Computed values

orthorhombic La2MoTe3O12 (Pnma); r²SCAN; frequency of the strongest IR mode: 681 cm⁻¹; intensity of the strongest IR band: 2436 km/mol; summed IR intensity ΣI_IR: 13191 km/mol; highest longitudinal-optic (LO) polar mode frequency: 921 cm⁻¹
2H delafossite AgAlO2; r²SCAN; frequency of the strongest IR mode: 481 cm⁻¹; intensity of the strongest IR band: 1654 km/mol; summed IR intensity ΣI_IR: 2760 km/mol; highest longitudinal-optic (LO) polar mode frequency: 820 cm⁻¹